DFT results

According to r2SCAN+rVV10, In2TeS [Pm] has a net magnetic moment of 0.00 μB/formula unit.

According to DFT-r2SCAN, In3WO6 [P4mm] has a net magnetic moment of 0.00 μB/formula unit.

At the r2SCAN+U level, BaCoTeO6 [C2] shows a net magnetic moment of 0.00 μB/formula unit.

At the DFT-HSE06 level, SrRhO3 [Imma] shows a net magnetic moment of 1.0 μB/formula unit.

At the LDA (VWN) level, Fe2PtNi9 [P4/mmm] (remark: another spin order may be lower) shows a net magnetic moment of 11.11 μB/formula unit.

At the DFT-r2SCAN level, La3Cu9Zn2 [Immm] shows a net magnetic moment of 0.00 μB/formula unit.

According to r2SCAN+rVV10, CsK2Au3As2 [R-3m] has a net magnetic moment of 0.00 μB/formula unit.

At the DFT-HSE06 level, Cs3FeF6 [Fm-3m] (remark: other calculations of this phase find no net moment) shows a net magnetic moment of 5.0 μB/formula unit.

According to r2SCAN+rVV10, HfSbSiSe6 [P2_1/c] has a net magnetic moment of 0.00 μB/formula unit.

According to r2SCAN+rVV10, Bi2Sn2S5 [P-3m1] has a net magnetic moment of 0.00 μB/formula unit.

At the r2SCAN+rVV10 level, LaGdH2I4 [P-6m2] shows a net magnetic moment of 0.00 μB/formula unit.

According to PBEsol+SOC, CaPtMnSi2 [I-4m2] (remark: another spin order may be lower) has a net magnetic moment of 2.67 μB/formula unit.

At the DFT-PBE level, HgSi2S5 [P-4] shows a net magnetic moment of 0.00 μB/formula unit.

At the DFT-r2SCAN level, RbCrTeS [Cm] (remark: another spin order may be lower) shows a net magnetic moment of 3.0 μB/formula unit.

At the DFT-r2SCAN level, Hf4Ru3CuSb4 [P-43m] shows a net magnetic moment of 0.00 μB/formula unit.

At the DFT-r2SCAN level, NiIr2 [Pnma] (remark: the magnetic order is undecided) shows a net magnetic moment of 1.14 μB/formula unit.

At the DFT-r2SCAN level, bismuth oxyselenide [P-3m1] shows a net magnetic moment of 0.00 μB/formula unit.

According to optPBE-vdW, Ni2Fe [P2/m] has a net magnetic moment of 3.80 μB/formula unit.

According to DFT-r2SCAN, LiCu3V4O12 [R3] has a net magnetic moment of 0.00 μB/formula unit.

According to r2SCAN+U, Sr15Cu8MgIr8O48 [P1] has a net magnetic moment of 4.0 μB/formula unit.

According to DFT-r2SCAN, Ba2SrTi2O7 [I4/mmm] has a net magnetic moment of 0.00 μB/formula unit.

At the r2SCAN+rVV10 level, BaSrZrWO4N2 [Cc] shows a net magnetic moment of 0.00 μB/formula unit.

According to SCAN, KRuSn2O6 [P4/mmm] (remark: another spin order may be lower) has a net magnetic moment of 5.0 μB/formula unit.

At the DFT-PBEsol level, TiTaO4 [P2_1/c] (remark: other calculations of this phase find no net moment) shows a net magnetic moment of 0.96 μB/formula unit.